First-principles data

compound; symmetry; system; theory; remark; result; expt.
TaRhB; Cmcm, orthorhombic; -; r²SCAN; -; "avg. Bader charge (Ta) 1.57 e; avg. Bader charge (Rh) -0.69 e; avg. Bader charge (B) -0.88 e"; -
YFe4In; F-43m, cubic; -; r²SCAN; -; "bare intraband plasma frequency ħω_p 2.21 eV; lowest plasmon energy 14.29 eV; opaque-surface solar absorptance α_sol 40 %; visible light transmittance of a 10 nm film 24 %; ⟨ε2^inter⟩ (800–2500 nm) 52"; -
MgIn5O8(100) surface; F-43m, cubic; -; r²SCAN; -; surface energy per unit area 0.72 J/m2; -
CaTiF5; C2/c, monoclinic; -; r2SCAN+U; -; "effective mass mn* for electrons 2° away from the c axis 2.8 m_e; electron effective mass at 2° from the normal to the bc plane 40 m_e"; -
Cd3MgS2Se2; Cmmm, orthorhombic; +0.5% uniaxial deformation along [010]; PBEsol; -; V/N 20.6 Å^3/atom; -
Yb2Cu3(TeO3)4Cl4; P-1; -; r2SCAN+rVV10; -; "formation energy relative to the convex hull 0.0 meV per atom; cohesive energy (E_coh) 4.24 eV atom⁻¹; density 5.91 g cm⁻³; formation energy with SOC -1.585 eV atom⁻¹"; -
HfZr4N; C2/c; neutral Zr vacancy, site 8f at 0.1 0.41 0.95, Zr-rich; r²SCAN; -; defect formation energy 3.22 eV; -
CaNi(SO4)2; C2/m, monoclinic; -; r2SCAN+U; -; "formation energy relative to the convex hull 15 meV per atom; density 3.32 g cm⁻³"; -
Y2MgTe4; Fd-3m; -; r2SCAN+rVV10; -; "mean Y Bader volume 16.4 Å3; mean Mg Bader volume 7.8 Å3; mean Te Bader volume 50.6 Å3"; -
NaFe4Sb12 skutterudite; -; -; r²SCAN; -; compression modulus 71 GPa; bulk modulus 85 GPa (filled skutterudite, compression to 9.5 GPa)
Ga4AlAs3N2; C2, monoclinic; -; r2SCAN+D4; doubtful: it includes the strain energy of another functional's geometry; E_form -0.47 eV atom⁻¹; -
VSn3SSe7; Cm; sheet, 2 layers; BEEF-vdW; doubtful; workfunction 5.87 eV; -
Ir3In4; R-3m, rhombohedral; -; r²SCAN; -; distance between the nearest iridium and indium atoms 2.71 Å; -
SrIrPdGe2; I-4m2, tetragonal; -; r²SCAN; -; "absorption cross section per unit volume of a small sphere in water from 400 to 700 nm 21 μm²/μm³; absorption cross section per unit volume of a small sphere in water from 700 to 1350 nm 8.2 μm²/μm³"; -
AgCd2AlS4; Cmmm, orthorhombic; -; r2SCAN+rVV10; -; calculated minimum vertical gap between the valence and conduction bands 0.83 eV; -
Dy2NiAs2; P63/mmc, hexagonal; -; HSE06; -; "Seebeck coefficient S (undoped, DOS scattering, 300 K) 15 uV/K; Seebeck coefficient S (undoped, DOS scattering, 600 K) 13 uV/K; Seebeck coefficient S (undoped, DOS scattering, 900 K) 15 uV/K"; -
a-Hf0.52La0.48O1.76; -; -; r²SCAN; a learned potential made the glass; ε(0) 21.273; -
Fm-3m BaF2(110) on top of P42/mnm GeO2(110); -; -; r2SCAN+rVV10; -; "work of separation 0.831 J/m2; shortest nearest-neighbour distance across the interface 1.80 Å; interface dipole (ID) -2.42 eV"; -
PtPo7O16; C2/c, monoclinic; -; r²SCAN; -; compression modulus 64 GPa; -
CaUMo4O16; P2/c, monoclinic; -; r²SCAN; -; C46 0.8 GPa; -
Tl3Mg2F7; I4/mmm, tetragonal; -; r²SCAN; -; "avg. Bader charge (Tl) 0.86 e; avg. Bader charge (Mg) 1.80 e; avg. Bader charge (F) -0.88 e"; -
Sr2ZnAs2; Cmc21, orthorhombic; -; r2SCAN+rVV10; without LO-TO splitting; highest phonon wavenumber at q = 0 (without LO–TO splitting) 195 1/cm; -
Cu2Al2Se3S; C2, monoclinic; positive charge carriers (holes); r2SCAN + SOC; -; max. power factor/τ (Seebeck magnitude ≥ 100 μV/K, T = 300 K) 8.1 ×10¹⁰ W/(m K² s); -
BiSn16(BF4)7F28; Cm, monoclinic; NM calculation; r2SCAN+rVV10; -; "density 4.38 g cm⁻³; cohesive energy (E_coh) 4.58 eV atom⁻¹"; -